DFT results

MnPt2Au6 intermetallic [C2/m] by r²SCAN → energy above hull (E_hull) 61 meV/atom, E_coh per atom 4.04 eV/atom, electronic DOS g(EF) 0.28 per eV per atom, Sommerfeld constant without mass enhancement 6.03 mJ/(mol K²), theoretical density 17.98 g/cm3, SOC-corrected formation energy -0.138 eV/atom
Ir2Rh intermetallic [Immm] by PET-OMAD-S (machine-learned potential) → lowest q = 0 optical phonon frequency ν_opt (minus sign if imaginary) 139.5 cm^-1, average linear thermal expansion coefficient at 300 K 6.492 10⁻⁶/K, Grüneisen parameter at 300 K 2.442, heat capacity at 300 K under constant pressure 72.09 J/(mol K), absolute entropy at 298.15 K 98.07 J/(mol K)